formula  space group  functional  result
Hg2SSe  R-3m  WC  cell volume V (hexagonal axes, 12 atoms) 259.4 Å³
MgTa2O6  P42/mnm  SevenNet-l3i5 (machine-learned potential)  unit cell volume (18 atoms) 211.7 Å³
RbBi2IF6  Imm2  r2SCAN+rVV10  conventional cell volume (20 atoms) 439.8 Å³
SrNiSn2  P21/m  PBEsol  unit cell volume 189.7 Å³; number of atoms in the cell 8
Sn3Pb3S2Te4  Pm  PBEsol  unit cell volume 357.0 Å³; number of atoms in the cell 12
tetragonal LaVO4  I41/amd  PBEsol+U  cell volume V 361.6 Å³; number of atoms in the cell 24
Sc2ZnGa  Fm-3m  rVV10  conventional cell volume (Z = 4) 301.7 Å³; volume per atom 18.86 Å³
MgCdSSe  R3m  PET-OMAD-S (machine-learned potential)  volume of the conventional unit cell (hexagonal axes) 239.6 Å³; number of formula units Z 3
1T-GeS2  P-3m1  r2SCAN+D3(BJ)  unit-cell volume (3 atoms) 58.82 Å³; volume per atom 19.61 Å³
Ag9In2Sn  P-3m1  WC  unit cell volume 216.2 Å³; number of formula units Z 1
Ba3Sr  Pm-3m  PBEsol  unit cell volume 229.7 Å³; number of atoms in the cell 4
InGa2Sc3N6  Amm2  r2SCAN  unit cell volume (Z = 2) 309.2 Å³
SmPO4  P21/c  r2SCANh  conventional cell volume (24 atoms) 283.4 Å³
ErNiP  P63/mmc  r2SCAN  conventional cell volume 195.7 Å³; number of formula units Z 4
Cd2ZnTe3  Imm2  PBEsol  unit cell volume (Z = 2) 383.8 Å³; volume per atom 31.99 Å³
Sc3SiS2  Immm  HSE06  volume of the conventional unit cell (12 atoms) 222.4 Å³